Crystal & Space group & Theory & Remark & Result \\
\hline
Na$_4$Ti$_3$Cr$_2$O$_{12}$ & P1 & PBE+U & another spin order may be lower & total spin moment 4.0 μB/formula unit \\
Ga$_2$RuO$_5$ & Cmcm & r2SCAN & - & net magnetic moment per f.u. 0.00 μB \\
LiMn$_3$O$_2$(BO$_3$) & Ama2 & r2SCAN+U & - & total magnetic moment per formula unit 0.00 μB \\
Li$_2$CuScN$_2$ & P$\bar{4}$m2 & PBEsol & - & total spin moment per formula unit 0.00 μB \\
Sc$_3$AlO$_6$ & R$\bar{3}$ & r2SCANh & - & total magnetic moment 0.00 μB per formula unit \\
SrCaMo2O6 & Pmc21 & r2SCAN & - & magnetic moment per formula unit 0.00 μB \\
Ca$_2$HfZr$_2$C$_3$O$_2$ & I4/mmm & r2SCAN & - & net magnetic moment 0.00 μB/formula unit \\
rhombohedral FeF3 & R-3c & r2SCAN+U & - & net magnetic moment 0.00 μB/formula unit \\